{"formula": "cubic BAs", "sg": "F-43m", "case": "+2.4% uniaxial strain along [111]", "xc": "PBE+D3", "lowest optical phonon at the zone centre (negative if imaginary) [cm⁻¹]": 663.0}
{"formula": "Ti₂CAs", "sg": "R3̄m, no. 166", "xc": "MACE-MPA-0 (machine-learned potential)", "lowest optical phonon at the zone centre (negative if imaginary) [cm⁻¹]": 171.2}
{"formula": "InCuS2", "sg": "P3m1", "xc": "PBEsol", "lowest optical phonon at the zone centre (negative if imaginary) [cm⁻¹]": 71.26}
{"formula": "cubic aluminum arsenide", "case": "uniaxial strain ∥ [001]: +4.5%", "xc": "SevenNet-0 (machine-learned potential)", "lowest optical phonon at the zone centre (negative if imaginary) [cm⁻¹]": 277.3}
{"formula": "fluorite-type lead difluoride", "xc": "PBEsol", "lowest optical phonon at the zone centre (negative if imaginary) [cm⁻¹]": 109.2}
{"formula": "rhombohedral aluminium carbide", "sg": "R3̄m, no. 166", "case": "(0001) in-plane biaxial strain of -2.4%", "xc": "PET-OMat-S (machine-learned potential)", "lowest optical phonon at the zone centre (negative if imaginary) [cm⁻¹]": 157.8, "mean lattice thermal conductivity at 300 K [W/(m K)]": 29.85, "lattice thermal conductivity across the c axis at 300 K [W/(m K)]": 33.72, "lattice thermal conductivity along the c axis at 300 K [W/(m K)]": 22.10, "mean lattice thermal conductivity at 300 K with a single isotope of each element [W/(m K)]": 29.93}
{"formula": "PtCu2", "sg": "P-3m1", "xc": "PBE", "lowest optical phonon at the zone centre (negative if imaginary) [cm⁻¹]": 79.06}
{"formula": "Al₃P₂As", "sg": "Imm2, no. 44", "xc": "PET-MAD-S 1.6 (machine-learned potential)", "lowest optical phonon at the zone centre (negative if imaginary) [cm⁻¹]": 116.5, "mean lattice thermal conductivity at 300 K [W/(m K)]": 52.96, "mean lattice thermal conductivity at 300 K with a single isotope of each element [W/(m K)]": 52.96}